Simulation summary

When a nanosheet of ScGeBiTe4 (+1.5% biaxial strain in its plane) is calculated with PBEsol (remark: doubtful), the ionization potential (IP) is 5.76 eV.
We ran r2SCAN on the (100) surface of Ba3Cu3Sc4O12 (I4/mcm, #140) (2 O termination above Ba, from the bulk band edges) and found that its surface ionization potential (IP) is 4.75 eV.
We ran HSE06 on the (001) surface of Hg3ZrS2Cl6 (P21/c, #14) (Hg termination above SCl, from the bulk band edges) and found that its surface ionization potential (IP) is 7.68 eV.
When the (21-34) surface of TiNb3O6 (R-3) (ending in TiNb3O6 over TiNb3O6, from the bulk band edges) is calculated with r2SCAN+U, the surface ionization potential (IP) is 3.97 eV.
We ran r2SCAN+D3(BJ)-ATM on the (001) surface of BTO (C2/c, #15) (11.9 Å film) and found that its surface ionization potential (IP) is 5.77 eV.
We ran r2SCAN+U on the (010) surface of ferric phosphate-II (half a layer of Fe termination above 2 O, from the bulk band edges) and found that its surface ionization potential (IP) is 9.02 eV.
We ran HSE06 on the (001) surface of Ag(AsF6)F (Pnma, #62) (2 F (out of AsF2) termination above F, As (out of AsF2) and F, from the bulk band edges) and found that its surface ionization potential (IP) is 11.12 eV.
We ran HSE06 on the (001) surface of defect chalcopyrite zinc indium selenide (half a layer of In termination above 2 Se, from the bulk band edges) and found that its surface ionization potential (IP) is 6.05 eV.
We ran r2SCAN on the (001) surface of Ag2TaNbO6 (C2/m) and found that its surface ionization potential (IP) is 5.78 eV.
We ran r2SCAN on the (111) surface of FeRh2S4 (Fd-3m) (ending in half a plane of Rh over S, from the bulk band edges) and found that its surface ionization potential (IP) is 5.80 eV.
We ran HSE06 on the (100) surface of sodium tetrachloropalladate (P4/ncc, #130) (Cl termination above Na, from the bulk band edges) and found that its surface ionization potential (IP) is 6.34 eV.
When the (101) surface of Sr3Ga2O6 (I4/mmm) (3.8 Å film) is calculated with r2SCAN, the surface ionization potential (IP) is 5.38 eV.